Simulation summary

r²SCAN+rVV10 with HSE06 band edges gives B3 BeTe (110) on orthorhombic PrScO₃ (100) (remark: 4f levels left out) a valence offset (film less substrate) of 3.05 eV and a conduction offset (film less substrate) of -0.630 eV.
r²SCAN+rVV10 with HSE06 band edges predicts that tetragonal ZnF₂ (110) on orthorhombic Rb₂S₅ (001) has a valence offset (film less substrate) of -2.66 eV and a conduction offset (film less substrate) of 0.736 eV.
r²SCAN+rVV10 with HSE06 band edges predicts that I-42d CuGaS2(110) on Fd-3m MgSc2S4(110) has a valence offset (film less substrate) of 1.18 eV and a conduction offset (film less substrate) of 0.759 eV.
DFT-HSE06 gives I-42d CdGeAs2(110) on F-43m AlAs(110) (remark: not checked against measurements) a valence offset (film less substrate) of 0.57 eV and a conduction offset (film less substrate) of -0.95 eV.
r²SCAN+rVV10 with HSE06 band edges predicts that cubic ZnS (110) on orthorhombic Sr₂Si (100) has a valence offset (film less substrate) of -2.00 eV and a conduction offset (film less substrate) of 0.61 eV.
r²SCAN+rVV10 with HSE06 band edges gives Pm-3m TlCl(110) on P21/c La2SiO5(010), fit 2 a valence offset (film less substrate) of 1.19 eV and a conduction offset (film less substrate) of -2.79 eV.
r²SCAN+rVV10 with HSE06 band edges gives cubic NaF (100) on hexagonal BN (0001), coincidence cell 2 a valence offset (film less substrate) of -1.97 eV and a conduction offset (film less substrate) of 1.35 eV.
r²SCAN+rVV10 with HSE06 band edges predicts that orthorhombic PbO (100) on rhombohedral CdCN₂ (011̄2) has a valence offset (film less substrate) of 0.06 eV and a conduction offset (film less substrate) of -0.64 eV.